DFT results

- C21H25NO6 in P1: r²SCAN+rVV10 elastic constant C$_{24}$ 4.1 GPa, elastic constant C$_{25}$ -0.3 GPa, elastic constant C$_{26}$ -2.1 GPa, elastic constant C$_{34}$ 1.6 GPa, elastic constant C$_{35}$ -0.5 GPa, elastic constant C$_{36}$ -1.5 GPa
- Zr$_{3}$Zn$_{2}$Al$_{3}$ in Cmcm: r²SCAN elastic constant C$_{11}$ 178 GPa, elastic constant C$_{12}$ 81.6 GPa, elastic constant C$_{13}$ 85.5 GPa, elastic constant C$_{22}$ 226 GPa, elastic constant C$_{23}$ 42.1 GPa, elastic constant C$_{33}$ 215 GPa
- Y$_{6}$C$_{3}$Se$_{2}$ in C2/m: r²SCAN elastic constant C$_{44}$ 57.0 GPa, elastic constant C$_{55}$ 59.6 GPa, elastic constant C$_{66}$ 62.8 GPa, elastic constant C$_{15}$ -11.7 GPa, elastic constant C$_{25}$ 12.5 GPa, elastic constant C$_{35}$ 0.6 GPa
- ZrAs2Te in Pm: r²SCAN+rVV10 (remark: elastically unstable) elastic constant C$_{44}$ -0.6 GPa, elastic constant C$_{55}$ 7.4 GPa, elastic constant C$_{66}$ 75.7 GPa, elastic constant C$_{15}$ 1.8 GPa, elastic constant C$_{25}$ 0.6 GPa, elastic constant C$_{35}$ -0.6 GPa
- Ca2AgGa in Amm2: r²SCAN elastic constant C$_{44}$ 15.2 GPa, elastic constant C$_{55}$ 17.8 GPa, elastic constant C$_{66}$ 25.3 GPa
- HfTaNiP in P21/m: r²SCAN elastic constant C$_{46}$ 17.7 GPa
- Co$_{5}$Si in C2/m: r²SCAN elastic constant C$_{44}$ 157 GPa, elastic constant C$_{55}$ 119 GPa, elastic constant C$_{66}$ 162 GPa, elastic constant C$_{15}$ -49.8 GPa, elastic constant C$_{25}$ -1.5 GPa, elastic constant C$_{35}$ 48.1 GPa
- TiVO$_{3}$ in R3c: r²SCAN+U elastic constant C$_{11}$ 305 GPa, elastic constant C$_{12}$ 138 GPa, elastic constant C$_{13}$ 145 GPa, elastic constant C$_{33}$ 289 GPa, elastic constant C$_{44}$ 87.1 GPa, elastic constant C$_{14}$ -4.0 GPa
- Zr$_{4}$WC$_{5}$ in R-3m: r²SCAN elastic constant C$_{11}$ 494 GPa, elastic constant C$_{12}$ 126 GPa, elastic constant C$_{13}$ 149 GPa, elastic constant C$_{33}$ 488 GPa, elastic constant C$_{44}$ 198 GPa, elastic constant C$_{14}$ 15.0 GPa
- CaMg$_{2}$AgAu$_{4}$ in R-3m: r²SCAN elastic constant C$_{11}$ 124 GPa, elastic constant C$_{12}$ 69.3 GPa, elastic constant C$_{13}$ 46.4 GPa, elastic constant C$_{33}$ 43.2 GPa, elastic constant C$_{44}$ 21.8 GPa, elastic constant C$_{14}$ -18.1 GPa
- Pd$_{3}$Sb in Pmmn: r²SCAN (remark: elastically unstable) elastic constant C$_{11}$ 218 GPa, elastic constant C$_{12}$ 136 GPa, elastic constant C$_{13}$ 132 GPa, elastic constant C$_{22}$ 206 GPa, elastic constant C$_{23}$ 148 GPa, elastic constant C$_{33}$ 173 GPa
- Pd6Sn2Te in P-62m: r²SCAN elastic constant C$_{11}$ 209 GPa, elastic constant C$_{12}$ 136 GPa, elastic constant C$_{13}$ 109 GPa, elastic constant C$_{33}$ 138 GPa, elastic constant C$_{44}$ 38.4 GPa
- Ca$_{3}$Mg$_{7}$Ga$_{4}$ in C2/m: r²SCAN elastic constant C$_{44}$ 42.8 GPa, elastic constant C$_{55}$ 15.8 GPa, elastic constant C$_{66}$ 35.2 GPa, elastic constant C$_{15}$ -9.4 GPa, elastic constant C$_{25}$ 2.9 GPa, elastic constant C$_{35}$ 2.4 GPa
- Sc$_{6}$Rh$_{5}$Zn in Immm: r²SCAN elastic constant C$_{44}$ 55.5 GPa, elastic constant C$_{55}$ 37.9 GPa, elastic constant C$_{66}$ 55.1 GPa
- Ag$_{5}$Sn in C2: r²SCAN elastic constant C$_{44}$ 24.1 GPa, elastic constant C$_{55}$ 25.3 GPa, elastic constant C$_{66}$ 14.1 GPa, elastic constant C$_{15}$ 0.9 GPa, elastic constant C$_{25}$ -0.8 GPa, elastic constant C$_{35}$ 0.1 GPa
- Sr$_{3}$AlSi$_{3}$ in C2/m: r²SCAN elastic constant C$_{11}$ 65.1 GPa, elastic constant C$_{12}$ 26.6 GPa, elastic constant C$_{13}$ 19.6 GPa, elastic constant C$_{22}$ 85.4 GPa, elastic constant C$_{23}$ 21.4 GPa, elastic constant C$_{33}$ 119 GPa